Simulation summary

Q: What does PET-OMat-S (machine-learned potential) give for Sc₃InAlN₅ (R3m, no. 160)?
A: The unit cell volume (hexagonal axes) is 336.4 Å³ and the number of formula units Z is 3.

Q: What does r2SCAN+rVV10 give for GdPd₁₅SbSe₃₁ (P1, no. 1)?
A: The cell volume is 1065 Å³, the number of formula units Z is 1 and the volume per atom is 22.19 Å³.

Task: estimate the HSE06+D3 result for CsLa₂Br₄Cl (P4/mbm, no. 127).
Answer: volume of the conventional unit cell 508.8 Å³ and number of atoms in the cell 16

Q: What does r2SCAN give for MgZrSb (I4/mmm)?
A: The conventional cell volume (12 atoms) is 281.9 Å³.

Task: estimate the optB86b-vdW result for WMoP₂I₂ (Pmc2₁, no. 26).
Answer: volume of the conventional unit cell (12 atoms) 265.6 Å³ and volume per atom 22.13 Å³

Task: estimate the r2SCAN result for Cu2AsSe2S (Cmc21).
Answer: cell volume V 528.4 Å³ and number of formula units Z 4

Q: What does r2SCAN give for ScHfN₂ (R3̄m, no. 166)?
A: The conventional cell volume (hexagonal axes, Z = 3) is 137.4 Å³.

Task: estimate the PET-OMat-S (machine-learned potential) result for Hf2CoIr2NiAl2 (P-4m2).
Answer: unit cell volume (8 atoms) 120.4 Å³

Task: estimate the SevenNet-0 (machine-learned potential) result for FeNiO₂ (P3m1, no. 156).
Answer: conventional cell volume (12 atoms) 121.6 Å³

Q: What does PBEsol give for Rh₂AgCu₃ (P4/mmm, no. 123)?
A: The volume of the unit cell (6 atoms) is 78.30 Å³.

Task: estimate the r2SCAN result for Ta₃Mo₂Fe (P4/mmm, no. 123).
Answer: volume of the unit cell 95.80 Å³ and number of atoms in the cell 6

Task: estimate the r2SCAN+U result for CrSnRuO₆ (P4₂nm, no. 102).
Answer: cell volume V 196.2 Å³ and number of formula units Z 2